Simulation summary

HoV6Sn6 [P6/mmm], (0001) surface plane, outermost layer half a plane of Sn, subsurface Sn
functional: r2SCAN
vacuum work function: 4.97 eV

Ag2CdSiTe3Se [Cm], at 300 K
functional: r2SCAN+rVV10
κ_L along a: 0.63 W m⁻¹ K⁻¹
lattice thermal conductivity along the b axis: 0.60 W m⁻¹ K⁻¹
c-axis lattice thermal conductivity: 0.50 W m⁻¹ K⁻¹

Sr3MnSi2O8 [P-3m1]
functional: HSE06
calculated smallest direct band-gap energy E_g,dir: 4.97 eV

LiThF5 [I4_1/a]
functional: HSE06
calculated band gap: 9.36 eV

ZnIn2SnP4 [I-42m]
functional: r2SCAN
electronic part of the relative permittivity (ε_el): 10.07

WO3 [Pbcn], at 6 GPa
functional: SevenNet-0 (machine-learned potential)
softest optical mode frequency at q = 0 (negative if unstable): -77.36 1/cm

zirconium disulphide [P6_3mc]
functional: LDA
volume per atom: 21.3 A^3/atom

RbGaH2 [Pnma], evaluated at temperature T = 300 K
functional: r2SCAN
lattice thermal conductivity: 1.6 W m⁻¹ K⁻¹
κ_L (isotopically pure): 1.6 W m⁻¹ K⁻¹
lattice thermal conductivity κ_L for 100 nm grains: 1.3 W m⁻¹ K⁻¹
phonon thermal diffusivity: 1.2 mm²/s
C_V: 1.39 MJ/(m³ K)

Nb4TaMo3 [P4/mmm]
functional: PET-MAD-S 1.6 (machine-learned potential)
remark: without LO-TO splitting
top zone-centre optical mode: 230 1/cm

PdS2 (001) deposited on BiOCl (001)
functional: r2SCAN+rVV10 with HSE06 band edges
VBM of the film relative to the substrate: 2.73 eV

Fr2Rh3S4 [Fmmm]
functional: HSE06
maximum absolute site-projected moment within Rh spheres: 0.74 μB
maximum absolute site-projected moment within S spheres: 0.12 μB

PdPtAu [P3m1]
functional: r2SCAN
imaginary dielectric function ε_2 (interband only) at 3 eV: 9.6
imaginary dielectric function ε_2 (interband only) at 5 eV: 4.7